DFT results

With DFT-LDA, we obtain for Pd₂B (Pnnm, orthorhombic) (-1% uniaxial strain along [001]) a density of electronic states g(E) within roughly 0.2 eV on either side of the Fermi level of 0.272 states/eV per atom.

Calculations on Na₂CoNiO₄ (C2/m, monoclinic) (+5.4% shear strain between [100] and [010]) with MACE-MPA-0 (machine-learned potential) yield a strain energy of 4.975 meV/atom and a shearing stress (τ) of 2.857 GPa.

With r2SCAN+rVV10, we obtain for Ta-terminated CuAl2-structured Ta₂B(001) with a Mo(110) overlayer an interfacial work of separation of 5.33 J m⁻², a work of adhesion (lesser of the work of separation and twice the metal surface energy) of 5.33 J m⁻², an equilibrium wetting angle θ_eq of 55 ° and an interfacial distance of 2.32 Å.

With r2SCAN meta-GGA, we obtain for Sc₃Ti₂TaN₆ (C2/m, monoclinic) an absorption cross section per particle volume (C_abs/V) for a small sphere immersed in water, 400 to 700 nm of 40 μm²/μm³ and an absorption cross section per particle volume (C_abs/V) for a small sphere immersed in water, 700 to 1350 nm of 4.6 μm²/μm³.

Calculations on SrBiCuS₂Se (Cmcm, orthorhombic) (on the lattice of SrYCuS2Se) with r2SCAN meta-GGA yield a mean nearest-neighbour (NN) spacing of 2.567 Å and an average Bi-site bond length (6 nearest neighbors) of 2.829 Å.

Calculations on BaTiCuAs2 (I-4m2) with r2SCAN + spin-orbit coupling yield an orbital contribution to the Ti magnetic moment with spins oriented along the c axis of -0.010 Bohr magnetons.

Calculations on C₄H₈MoNO₃S₂ (P2₁, monoclinic) with r2SCAN+rVV10 yield a formation enthalpy of -0.54 eV/atom.

With HSE06 hybrid DFT, we obtain for KAuPaTe₃ (Cmcm, orthorhombic) a theoretical minimum direct band gap of 1.66 eV.

Calculations on Bi₃ScS₆ (P2₁/m, monoclinic) (at 300 K) with r2SCAN+rVV10 yield a median free path of the heat carriers of 4.5 nm, a median heat-carrier speed of 1.5 km/s and a median τ_ph (heat carriers) of 3.3 ps.

With r2SCAN meta-GGA, we obtain for Sc₄Pt₅ (P6₃/mcm, hexagonal) a total DOS at the Fermi energy calculated with SOC of 0.48 per eV per atom and a cohesive energy with SOC of 5.80 eV/atom.

With r2SCAN meta-GGA, we obtain for strontium thiogallate (Fddd, orthorhombic) a formation energy relative to the convex hull of 0.0 meV/atom, a cohesive energy E_c of 4.13 eV/atom and a ρ_calc of 3.55 g/cm3.

Calculations on Cr₂TiTe₂Se₂ (P2₁/m, monoclinic) (2 + 2 superlattice) with r2SCAN meta-GGA yield a formation enthalpy of -0.79 eV/atom.

With r2SCAN+U+rVV10, we obtain for K₂NiCl₅ (I4mm, tetragonal) a total magnetic moment per atom of 0.12 Bohr magnetons per atom.

With r2SCAN+rVV10, we obtain for Tl₄USe₅ (I4/m, tetragonal) an electric field gradient V_zz at Tl of -6.45 ×10²¹ V/m² and a thallium electric field gradient (EFG) asymmetry parameter of 0.60.

Calculations on WFe₂B₄ (Immm, orthorhombic) with r2SCAN meta-GGA yield a number of electrons in occupied 5d states per W atom of 4.9, a W 5d-band center vs. E_F (occupied states) of -4.98 eV, a number of electrons in occupied 3d states per Fe atom of 6.8, a Fe 3d-band center vs. E_F (occupied states) of -2.85 eV, a number of electrons in occupied 2p states per B atom of 2.6 and a B 2p-band center vs. E_F (occupied states) of -6.28 eV.

With r2SCAN meta-GGA, we obtain for ScMgPd4Ga2 (R-3m) (remark: metallic, and in good metals electrons carry most of the heat) a ratio of bulk to shear moduli (K/G) of 3.66, a P-wave velocity V_P of 4.68 km/s, a sound velocity v_T (shear mode) of 2.10 km/s, a Debye sound velocity v_D of 2.36 km/s, a T_D of 283 K and a κ_min of 0.80 W/(m·K).